Simulation summary

Q: What does r²SCANh give for Cs₂PbGe in #122?
A: The energy of formation is -0.35 eV/atom.

Q: What does r²SCAN give for GaSnSbO₆ in #163?
A: The energy of formation is -1.77 eV/atom.

Q: What does HSE06 give for Ti₄BiN₂S in #187 (remark: doubtful: it includes the strain energy of another functional's geometry)?
A: The energy of formation is -1.31 eV/atom.

Task: estimate the r²SCAN result for Hf₃Zr₂Al in #65.
Answer: energy of formation -0.14 eV/atom

Task: estimate the r²SCAN result for Ca2Mg3Zn3Ge3 in P-62m.
Answer: energy of formation -0.45 eV/atom

Q: What does PET-MAD-S 1.6 (machine-learned potential) give for SnCu₂SbBi₂ in #8?
A: The energy of formation is 0.14 eV/atom.

Q: What does r²SCAN give for Fr₄SeCl₂ in #65?
A: The energy of formation is -1.68 eV/atom.

Task: estimate the r²SCAN result for Sc₃₂Sb₃₁ in #229 (non-spin-polarized).
Answer: energy of formation -0.69 eV/atom